Calculated properties

Crystal & Space group & System & Method & Remark & Result \\
\hline
Rh16W7O42(SO6) & #69 & (100) facet & r²SCAN & - & surface formation energy 1.34 J m⁻² \\
GeW2O7 & #5 & - & r2SCAN+U+rVV10 & the magnetic order is undecided & net magnetization 0.00 μ_B/atom \\
amorphous (In0.66Al0.34)2O3 & - & - & r2SCAN+rVV10 & a learned potential made the glass & density 5.74 g/cc \\
Hg4Te2SeS & I-42m & - & r2SCAN+rVV10 & - & solar-weighted absorptance of an optically thick sample 68 %; T_vis of a 10 nm film 46 %; spectral width of the hyperbolic regime 0.00 eV; average imaginary part of the interband relative permittivity (800–2500 nm) 4.6 \\
C6H5Cl2NaO4S & #14 & - & r2SCAN+rVV10 & - & hole mass along the b-axis 6.4 mₑ; hole effective mass along the c axis 8.5 mₑ \\
Li6FeCr(CO3)2(PO4)2 & #6 & - & r2SCAN+U & - & theoretical electronic band gap 2.26 eV \\
Sr2La2ZnW2O12 & #148 & - & HSE06 & - & theoretical lowest direct band-gap energy E_dir 4.781 eV \\
Nb2Se9 & #2 & - & r2SCAN + SOC & The undoped crystal's own electrons and holes change the coefficient by 10 μV/K or more up to 10¹⁸ per cm³ at 600 K and up to 10¹⁹ at 900 K, and the second set's often at heavier doping and lower temperature too. Those values, of which some even have their sign reversed, hang on the gap, and on giving electrons and holes the same relaxation time. r2SCAN usually makes a gap too narrow. HSE06 gives these bands a gap of 1.48 eV & σ/τ at zero doping and T = 600 K 0.0019 ×10¹⁸ per Ω m s; σ/τ at zero doping and T = 900 K 0.052 ×10¹⁸ per Ω m s \\
hexagonal rubidium magnesium fluoride & - & - & r²SCAN & - & electron Fröhlich parameter αe 3.71; polaron binding energy E_pol (electron) 183 meV; e⁻ polaron eff. mass 1.1 mₑ; mean longitudinal optical phonon energy 47 meV \\
amorphous Si0.736B0.207C0.057:H (13 at.% H, 2.414 g/cc) & - & - & r2SCAN+rVV10 & a learned potential made the glass; this method failed its lab check; its conductivities tend to be low & κAF(600 K) 0.782 W/mK \\
BaAl2Sb2O7 & R32 & O vacancy, site 18f at -0.0 0.59 0.07 & r2SCAN with HSE06 band edges & - & (-1/0) charge transition level above the VBM 4.16 eV; (-1/0) charge transition level below the CBM 0.28 eV \\
Cs2YbCl4 & #139 & - & r2SCAN+rVV10 shifted to the HSE06 gap & - & real part of the refractive index at 589 nm with the electric field perpendicular to c 1.69; index of refraction along c at a wavelength of 589 nm 1.66 \\
IrCu3 & P63/mmc & (10-10) surface, 13.4 Å film & HSE06 & - & density of states within about 0.2 eV of the Fermi energy 0.518 states/eV per atom \\
Cmc21 MoP2(010) on P63mc ZnO(10-10) & - & - & r2SCAN+rVV10 with HSE06 band edges & this method failed a lab check: a barrier's change between two metals on one substrate & n-type Schottky barrier -0.23 eV; p-type Schottky barrier 2.75 eV \\
NiCrV4O12 & #1 & - & r2SCAN+U & - & minimum V–O interatomic distance 1.64 Å; minimum Cr–O interatomic distance 1.96 Å; minimum Ni–O interatomic distance 1.98 Å \\
HoTl(110)/TaB2(10-11) interface & - & - & r2SCAN+rVV10 & - & work of separation W_sep 2.33 J m⁻²; shortest nearest-neighbour distance across the interface 2.46 Å; contact potential Vc -0.66 eV \\
ZrSn2Se4 & Pbam & holes & HSE06 + SOC & - & thermopower S with 1e+18 carriers/cm³ at 600 K 573 μV/K; thermopower S with 1e+19 carriers/cm³ at 600 K 377 μV/K; thermopower S with 1e+20 carriers/cm³ at 600 K 194 μV/K; thermopower S with 1e+21 carriers/cm³ at 600 K 67 μV/K \\
AgTlSnCl6 & #149 & - & optB88-vdW & - & elastic tensor component C33 16.92 GPa; elastic tensor component C44 7.74 GPa; maximum zone-centre vibrational frequency of the computational cell 257.2 cm^-1; Poisson's ratio (Voigt–Reuss–Hill average) 0.395; polycrystalline longitudinal sound velocity 2.491 km/s; transverse acoustic velocity vT in polycrystalline form 1.038 km/s \\
MnSb(10-10)/GdScO3(001) stack & - & - & r2SCAN+rVV10 with HSE06 band edges & this method failed a lab check: a barrier's change between two metals on one substrate; 4f levels left out & n-type Schottky barrier 3.11 eV; p-type Schottky barrier 3.17 eV \\
CeNiBeSi2 & #119 & - & r²SCAN & - & net magnetization 0.00 μ_B/atom \\
LiY7Cu16O32 & #1 & - & HSE06 & the magnetic order is undecided & saturation magnetisation μ_0M_s 0.00 T \\
Ti5Fe4Rh (110) surface & #123 & slab thickness = 4.2 Å & PBEsol & - & vacuum work function 4.37 eV \\
ZrAl2Ge & #139 & - & PET-OMAD-S (machine-learned potential) & - & bulk modulus 105 GPa \\
monolayer HfSe2 on W(111) & - & - & r2SCAN+rVV10 & - & work of separation without relaxation 1.65 J m⁻²; interfacial spacing 1.96 Å; work function Φ of the contact 4.20 eV \\
BaTe2O6 & #63 & - & HSE06 & - & theoretical smallest direct gap 4.00 eV \\
Ni8Sn2Sb & Immm & - & r²SCAN & - & formation energy from the elements -0.09 eV atom⁻¹ \\
lithium iron nitride & #72 & - & r2SCAN shifted to the HSE06 gap & - & refractive index along the a axis at 589 nm 2.34; refractive index at 589 nm for light polarized along b 2.34; index of refraction along c at a wavelength of 589 nm 2.79 \\
B-Ta2O5 & C2/c & interstitial Mo & DD-RSH-CAM & - & (+5/+6) charge transition level above the VBM 2.19 eV; (+5/+6) charge transition level below the CBM 3.51 eV; (+1/+3) charge transition level above the VBM 4.22 eV; (+1/+3) charge transition level below the CBM 1.49 eV; (0/+1) charge transition level above the VBM 4.48 eV; (0/+1) charge transition level below the CBM 1.23 eV \\
HfFe2SiC & #63 & - & r²SCAN & - & minimum Fe–C interatomic distance 1.80 Å; minimum Fe–Si interatomic distance 2.30 Å; minimum Hf–C interatomic distance 2.42 Å \\
FeSc2PuO8 & Cmmm & - & r2SCAN+U shifted to the HSE06 gap & - & theoretical absorption threshold measured from the band-gap energy 0.10 eV; direct absorption onset at α = 10 μm⁻¹ 2.66 eV; α at 589 nm (direct transitions only) 0.00 per μm; ideal solar conversion efficiency of a 0.5 micron thick PV cell without phonon-assisted absorption 10.0 % \\
FrK2As & #225 & - & r2SCAN+rVV10 & - & CBM effective mass 0.15 mₑ \\
PbGaO(BO3) & #62 & (100) facet, terminated by O (out of 3 O) over B, 2 O (out of 3 O) and O, from the bulk band edges & r²SCAN & - & surface IP 7.29 eV \\